TaV5Pt2 [P-4m2] | DFT (r2SCAN) (remark: With all its spins parallel, the crystal lies 38 meV per spin above this order in r2SCAN, which is far less than in the model. So its spins don't follow the model, and none of these values can be relied on) | Curie-Weiss temperature θCW: -532 K
Y8Pd2Au [C2/m] | DFT (r2SCAN) | Curie-Weiss temperature θCW: 75 K
Ba2Ir3SbO12 [C2] | DFT (r2SCAN) | Curie-Weiss temperature θCW: -565 K
K2VTe3 [P-1] | DFT (r2SCAN) (remark: The state that began with all its spins parallel has moments of quite other sizes, and lies 27 meV per spin above this order in r2SCAN+rVV10, which is far less than in the model. So its spins don't follow the model, and none of these values can be relied on) | Curie-Weiss temperature θCW: -252 K
Rb3LiCo2Br8 [P-3m1] | r2SCAN+U+rVV10 | Curie-Weiss temperature θCW: -18 K
K3Mg2CoF9 [P-3m1] | r2SCAN+U | Curie-Weiss temperature θCW: -1.7 K
CoMnBr4 [C2/m] | r2SCAN+U+rVV10 | Curie-Weiss temperature θCW: 1.3 K
Ca2MnCl6 [Pnnm] | r2SCAN+U+rVV10 | Curie-Weiss temperature θCW: 0.14 K
KTlNiF6 [P-31c] | r2SCAN+U | Curie-Weiss temperature θCW: -0.48 K
TlAg2PdBr8 [P2/m] | DFT (r2SCAN) | Curie-Weiss temperature θCW: 72 K
K2OsF6 [P-3m1] | DFT (r2SCAN) | Curie-Weiss temperature θCW: -4.2 K
ZrV6Ga6 [Immm] | DFT (r2SCAN) | Curie-Weiss temperature θCW: -238 K
SrCa2MnCl8 [P2/m] | r2SCAN+U+rVV10 | Curie-Weiss temperature θCW: -1.1 K
Tl2Cr2SnSe6 [C2/m] | r2SCAN+rVV10 | Curie-Weiss temperature θCW: 57 K
MnTeS [F-43m] | DFT (r2SCAN) | Curie-Weiss temperature θCW: -405 K
AgNiF4 [Cmmm] | DFT (r2SCAN) | Curie-Weiss temperature θCW: -199 K
GdMoN3 [C2/c] | DFT (r2SCAN) | Curie-Weiss temperature θCW: -13 K
Zn2FeTa2O8 [C2/c] | r2SCAN+U | Curie-Weiss temperature θCW: -2.7 K
InMoSbO6 [P42nm] | DFT (r2SCAN) | Curie-Weiss temperature θCW: -71 K
brucite-type Mn(OH)2 | r2SCAN+U+rVV10 | Curie-Weiss temperature θCW: -16 K [observed: Curie-Weiss temperature = -28 K (trigonal)]
Sr2FeSbO6 [P-1] | DFT (r2SCAN) | Curie-Weiss temperature θCW: -296 K
NaLiWCl6 [P-31c] | r2SCAN+U | Curie-Weiss temperature θCW: -0.92 K
Ca6Cr2N6H [R-3] | DFT (r2SCAN) | Curie-Weiss temperature θCW: -528 K
CsCrW2O8 [P-3m1] | r2SCAN+U | Curie-Weiss temperature θCW: -11 K